formula & symmetry & system & functional & remark & result \\
\hline
CuCo$_{3}$CaB & P6/mmm & -0.75% equibiaxial strain in (0001) & PET-OMat-S (machine-learned potential) & - & energy difference ΔE with respect to the unstrained lattice 0.790 meV/atom; average in-plane normal stress (+ tensile, − compressive) -1.341 GPa \\
Y4RuCd & F-43m & - & r2SCAN & - & one-dimensional r.m.s. amplitude of vibration of yttrium atoms at 298 K 0.108 Å; one-dimensional r.m.s. amplitude of vibration of ruthenium atoms at 298 K 0.125 Å; one-dimensional r.m.s. amplitude of vibration of cadmium atoms at 298 K 0.110 Å \\
Ni$_{2}$Ge on a Si(100) substrate & - & - & r2SCAN with HSE06 band edges & - & E$_{c}$ − E$_{F}$ at the interface 0.53 eV; E$_{F}$ − E$_{v}$ at the interface 0.59 eV \\
RuRhSe$_{4}$ & P2$_{1}$/c & - & r2SCAN & - & real permittivity ε′ at 633 nm 20; ε″(633 nm) 13 \\
Sn$_{2}$GeSi$_{7}$ & Imm2 & - & r2SCAN & without LO-TO splitting & highest Γ-point phonon frequency 475 cm-1 \\
ZnIr$_{4}$La$_{2}$Sb$_{3}$ & P-4m2 & - & r2SCAN & - & real permittivity ε′ at 633 nm 4.6; ε″(633 nm) 16 \\
ZnRhSc$_{2}$ & Pmma & - & r2SCAN & metallic, and in good metals electrons carry most of the heat & bulk/shear modulus ratio 2.21; longitudinal speed of sound 5.32 km s⁻¹; v$_{t}$ 2.83 km s⁻¹; average acoustic velocity 3.16 km s⁻¹; Debye temperature 362 K; minimum lattice thermal conductivity 0.91 W m-1 K-1 \\
Ir$_{4}$ScLa$_{2}$Ge$_{3}$ & P-4m2 & - & r2SCAN & - & volume 19.2 Å³ per atom \\
nowackiite (Zn$_{3}$Cu$_{6}$As$_{4}$S$_{12}$) & - & - & r2SCAN & - & 11 component of the elastic stiffness tensor in Voigt notation 118 GPa; 12 component of the elastic stiffness tensor in Voigt notation 49.2 GPa; 13 component of the elastic stiffness tensor in Voigt notation 40.8 GPa; 33 component of the elastic stiffness tensor in Voigt notation 127 GPa; 44 component of the elastic stiffness tensor in Voigt notation 28.2 GPa; 14 component of the elastic stiffness tensor in Voigt notation -7.8 GPa \\
Na$_{2}$Mg(SeO$_{4}$)$_{2}$·2H$_{2}$O & P-1 & electrons & HSE06 + spin-orbit coupling & - & maximum power factor divided by relaxation time at room temperature 3.0 ×10¹⁰ W/(m K² s); maximum power factor divided by relaxation time at 600 K 8.2 ×10¹⁰ W/(m K² s); maximum power factor divided by relaxation time at 900 K 14 ×10¹⁰ W/(m K² s) \\
ZnAgCaAs$_{2}$(0001) surface & P3m1 & sites: 1 & RPA, on RPBE's structures & - & hydrogen adsorption energy in the random phase approximation -0.41 eV \\
Ni$_{2}$Ra$_{2}$CsF$_{9}$ & R3m & - & r2SCAN+U & - & average Bader volume of Cs 28.2 Å3; average Bader volume of Ra 25.9 Å3; average Bader volume of Ni 8.8 Å3; average Bader volume of F 13.5 Å3 \\